DFT results

[DFT (r2SCAN)] Li2CdGe in R-3m: unit cell volume (hexagonal axes) = 403.0 Å³, number of atoms in the cell = 24, volume per atom = 16.79 Å³
[DFT (r2SCAN)] Ba2Pt2Sn in Fdd2: unit cell volume = 1121 Å³, number of atoms in the cell = 40
[DFT (LDA)] K3PCl6 in Fm-3m: unit cell volume = 1079 Å³, number of atoms in the cell = 40, volume per atom = 26.98 Å³
[MACE-MPA-0+D3(BJ) (machine-learned potential)] ScSi2NbO8 in I-4m2: unit cell volume = 255.8 Å³, number of atoms in the cell = 24
[r²SCAN+rVV10] Na2MnGeS4 in I-4: unit cell volume (Z = 2) = 365.8 Å³
[r²SCAN+U+rVV10] Ni(NO3)2·2H2O in P21/c: unit cell volume (30 atoms) = 271.5 Å³, volume per atom = 9.050 Å³
[GFN1-xTB (tight binding)] Ga8P7As in Cm: unit cell volume (32 atoms) = 725.6 Å³, volume per atom = 22.68 Å³
[PBE+U] Na2NiInF7 in Imma: unit cell volume = 613.8 Å³, number of atoms in the cell = 44, volume per atom = 13.95 Å³
[PET-OMat-S (machine-learned potential)] Hf5TiFe4Ni2 in I4/mmm: unit cell volume = 364.7 Å³, number of atoms in the cell = 24
[DFT (r2SCAN)] SrAl2Si2 in I4/mmm: unit cell volume (10 atoms) = 213.4 Å³
[DFT (r2SCAN)] BaLaGaO4 in P212121: unit cell volume (28 atoms) = 430.1 Å³
[MACE-MPA-0 (machine-learned potential)] WMoCSi in P3m1: unit cell volume (4 atoms) = 49.89 Å³
[DFT (r2SCAN)] NaMo3Te3 in P63/m: unit cell volume = 351.7 Å³, number of atoms in the cell = 14
[r²SCAN+rVV10] Ba6PtSb2 in P-62m: unit cell volume (9 atoms) = 350.6 Å³, volume per atom = 38.96 Å³
[DFT-PBEsol] Rb16K7CuRh8Cl48 in Cm: unit cell volume (160 atoms) = 5018 Å³, volume per atom = 31.36 Å³
[DFT (r2SCAN)] dinickel germanide (Ni2Ge) in P63/mmc: unit cell volume = 69.00 Å³, number of formula units Z = 2, volume per atom = 11.50 Å³